DFT results

| compound | symmetry | theory | remark | result |
|---|---|---|---|---|
| tetragonal Y2VCrO6 (yttrium vanadium chromium oxide) | P4/mmm, No. 123 | SevenNet-0 (machine-learned potential) | - | unit cell volume (Z = 1) 116.9 Å³ |
| CaCo3Rh3As4 | P-6m2 | DFT-r2SCAN | - | cell volume V 162.2 Å³; number of atoms in the cell 11; volume per atom 14.75 Å³ |
| monoclinic Tl3TbEr2Te6 (thallium terbium erbium telluride) | C2/m, No. 12 | r2SCAN+rVV10 | - | cell volume V 808.6 Å³; number of formula units Z 2; volume per atom 33.69 Å³ |
| hexagonal Y6FeBi2 intermetallic | P-62m, No. 189 | DFT-r2SCAN | - | unit-cell volume 256.2 Å³; number of formula units Z 1 |
| CaPdAl | P4/nmm | PET-MAD-S 1.6 (machine-learned potential) | - | unit cell volume (Z = 2) 129.6 Å³; volume per atom 21.60 Å³ |
| tetragonal Ga3PAs2 | I-4m2, No. 119 | r2SCAN+rVV10 | - | volume of the conventional unit cell 260.2 Å³; number of atoms in the cell 12 |
| monoclinic GeW2S6 | C2, No. 5 | r2SCAN+rVV10 | - | unit cell volume (Z = 12) 2181 Å³ |
| rhombohedral Ta2PtAl3 intermetallic | R-3m, No. 166 | r2SCAN+SOC | - | cell volume V (hexagonal axes) 277.5 Å³; number of atoms in the cell 18 |
| Cs2NaZnF6 | Fm-3m | DFT-HSE06 | - | unit-cell volume 683.2 Å³; number of atoms in the cell 40 |
| monoclinic IrSbSe4 | C2/m, No. 12 | r2SCAN+rVV10 | - | unit cell volume (Z = 2) 287.2 Å³; volume per atom 23.93 Å³ |
| tetragonal Mg2ZnGa intermetallic | P4/mmm, No. 123 | DFT-r2SCAN | - | unit cell volume 71.60 Å³; number of atoms in the cell 4 |
| rhombohedral Pb7Si (lead silicide) | R3m, No. 160 | DFT (LDA) | - | conventional cell volume (hexagonal axes, Z = 3) 833.9 Å³ |
| orthorhombic WMoO6 (tungsten molybdenum oxide) | Pmc21, No. 26 | rev-vdW-DF2 | - | cell volume 203.6 Å³; number of formula units Z 2; volume per atom 12.73 Å³ |
| Nb6FeRh | Pm-3 | DFT-HSE06 | - | volume of the unit cell 130.4 Å³; number of formula units Z 1; volume per atom 16.30 Å³ |
| MnCoSi | P63/mmc | DFT-r2SCAN | doubtful | unit-cell volume (Z = 2) 70.57 Å³; volume per atom 11.76 Å³ |
| C15 NbCo2 | Fd-3m | DFT-r2SCAN | - | unit-cell volume 311.5 Å³; number of formula units Z 8 |